crystal, symmetry, system, theory, remark, result
Y₂RhGa₈, P4/mmm, -, DFT-r2SCAN, -, reflectance at 450 nm 65 %; reflectance at 550 nm 63 %; reflectance at 633 nm 63 %; reflectance at 650 nm 64 %
NbIrCo2, Ama2, -, DFT-PBEsol, -, E_form -0.3 eV/atom
WN₂ (tungsten dinitride), P6₄22, "(101̄1) slab, 15.8 Å film", HISS, doubtful: it includes the strain energy of another functional's geometry, specific surface energy 1.8 J/m2
Cs₂LiAgSe₂, Ibam, -, r2SCAN+rVV10, -, distance to the convex hull 3 meV atom⁻¹; cohesive energy 3.06 eV/atom; mass density 5.13 g/cm3
Hf3Mn3Ge2Si, P-62m, -, r2SCAN + spin-orbit coupling, -, MAE/V -2.97 MJ/m³; MCA energy -0.90 meV per magnetic atom; spin magnetisation 0.65 T
NiCrF₆, R3̄, at 300 K, r2SCAN+U, -, phonon thermal conductivity (κph) 7.7 W/(m·K); κ_lat without phonon-isotope scattering 7.7 W/(m·K); κ_lat (grain size 100 nm) 5.7 W/(m·K); thermal diffusivity α (lattice only) 2.7 mm²/s; isochoric heat capacity Cv 2.87 MJ/(m³ K); mode-heat-capacity-weighted average anharmonic linewidth as a percentage of frequency 2.3
Ca₅Ge₃, I4/mcm, -, DFT-r2SCAN, -, "resistivity × MFP, worst axis 200 ×10⁻¹⁶ Ω m²"
La₂Mn₃CuGe₄, P4̄m2, -, DFT-r2SCAN, -, net magnetization 0.0 Bohr magnetons per atom